DFT results

Task: estimate the r2SCAN+rVV10 with HSE06 band edges result for an oxygen dopant on an antimony site (O_Sb) in ordered Ga0.2Al0.8Sb (space group Imm2, #44) (Wyckoff position 4d (0, 0.1, 0.75), growth conditions most favorable for the defect) (remark: further charges may be stable).
Answer: defect formation energy of the +1 charge state for EF at the valence band edge 2.75 eV, defect formation energy of the 0 charge state for EF at the valence band edge 3.31 eV, defect formation energy of the -1 charge state for EF at the valence band edge 3.74 eV, defect formation energy of the -2 charge state for EF at the valence band edge 5.52 eV and defect formation energy of the -3 charge state for EF at the valence band edge 7.09 eV

Task: estimate the r2SCAN+rVV10 with HSE06 band edges result for a missing molybdenum atom (v_Mo) in W2MoSe6 (space group P-6m2, #187) (at the defect's most favorable μ limit).
Answer: defect formation energy of the -4 charge state for EF at the valence band edge 7.32 eV

Q: What does r2SCAN with HSE06 band edges give for a fluorine dopant on an oxygen site (F_O) in AgNO3 (space group R3c, #161) (atomic chemical potentials pinned by the products of host decomposition)?
A: The defect formation energy of the +1 charge state for EF at the valence band edge is 0.94 eV, the defect formation energy of the 0 charge state for EF at the valence band edge is 1.90 eV and the defect formation energy of the -1 charge state for EF at the valence band edge is 3.43 eV.

Task: estimate the r2SCAN with HSE06 band edges result for S on O's site in TeO2 (space group Fdd2) (in the growth that favours it most) (remark: further charges may be stable).
Answer: defect formation energy of the +4 charge state for EF at the valence band edge -3.92 eV, defect formation energy of the +2 charge state for EF at the valence band edge -0.29 eV, defect formation energy of the +1 charge state for EF at the valence band edge 1.32 eV and defect formation energy of the 0 charge state for EF at the valence band edge 2.15 eV

Q: What does r2SCAN with HSE06 band edges give for interstitial Sc in ScNbO4 (space group Pnc2) (in the growth that favours it most) (remark: further charges may be stable)?
A: The defect formation energy of the +3 charge state for EF at the valence band edge is -8.16 eV, the defect formation energy of the +2 charge state for EF at the valence band edge is -4.35 eV, the defect formation energy of the +1 charge state for EF at the valence band edge is -0.26 eV and the defect formation energy of the 0 charge state for EF at the valence band edge is 3.76 eV.

Q: What does r2SCAN with HSE06 band edges give for interstitial hydrogen (H_i) in orthorhombic Ta3N5 (at the defect's most favorable μ limit)?
A: The defect formation energy of the +1 charge state for EF at the valence band edge is -0.83 eV, the defect formation energy of the 0 charge state for EF at the valence band edge is 1.40 eV and the defect formation energy of the -1 charge state for EF at the valence band edge is 4.00 eV.

Q: What does r2SCAN+rVV10 with HSE06 band edges give for a magnesium dopant on a scandium site (Mg_Sc) in ScInTe3 (space group Cmc21, #36) (at the defect's most favorable μ limit)?
A: The defect formation energy of the 0 charge state for EF at the valence band edge is 0.60 eV and the defect formation energy of the -1 charge state for EF at the valence band edge is 0.63 eV.

Task: estimate the r2SCAN with HSE06 band edges result for a lanthanum dopant on a strontium site (La_Sr) in Sr4Ta2O9 (space group P63/m, #176) (2b site (0, 0, 0), under growth conditions most favorable to the defect) (remark: further charges may be stable).
Answer: defect formation energy of the +1 charge state for EF at the valence band edge -4.14 eV and defect formation energy of the 0 charge state for EF at the valence band edge 0.64 eV

Task: estimate the r2SCAN with HSE06 band edges result for interstitial molybdenum (Mo_i) in ordered PbZr0.5Ti0.5O3 (space group R3m, #160) (at the defect's most favorable μ limit) (remark: further charges may be stable).
Answer: defect formation energy of the +6 charge state for EF at the valence band edge -7.31 eV, defect formation energy of the +5 charge state for EF at the valence band edge -5.59 eV, defect formation energy of the +4 charge state for EF at the valence band edge -3.86 eV, defect formation energy of the +1 charge state for EF at the valence band edge 3.23 eV and defect formation energy of the 0 charge state for EF at the valence band edge 6.29 eV

Q: What does r2SCAN with HSE06 band edges give for Li on Mg's site in CaMgP2O7 (space group P-1) (in the growth that favours it most) (remark: further charges may be stable)?
A: The defect formation energy of the 0 charge state for EF at the valence band edge is 1.39 eV and the defect formation energy of the -1 charge state for EF at the valence band edge is 3.22 eV.

Task: estimate the r2SCAN with HSE06 band edges result for a missing calcium atom (v_Ca) in Ca3B2N4 (space group Pnnm, #58) (2a (0, 0, 0), allowed μi giving the lowest defect ΔHf) (remark: further charges may be stable).
Answer: defect formation energy of the -1 charge state for EF at the valence band edge 5.42 eV and defect formation energy of the -2 charge state for EF at the valence band edge 6.15 eV

Q: What does r2SCAN with HSE06 band edges give for La on Ca's site in NaCaSiO3(OH) (space group P21) (in the growth that favours it most) (remark: further charges may be stable)?
A: The defect formation energy of the +1 charge state for EF at the valence band edge is -2.16 eV.